Calculated properties

At the r²SCAN level, NiSi (Pmmn) shows a conventional cell volume (4 atoms) of 45.26 Å³.
According to r²SCAN, Ti4Ni4Ge7 (I4/mmm) has a conventional cell volume (Z = 4) of 838.2 Å³ and a volume per atom of 13.97 Å³.